crystal	functional	mean static relative permittivity ε<sub>s</sub>	mean polar optical phonon energy [meV]	⟨ħω_ph⟩ [meV]	measured
α-PbO2-type magnesium fluoride	DFT-r2SCAN	5.3	68	41	MgF2 (P42/mnm): static permittivity = 5.1 (ceramic, hot-pressed)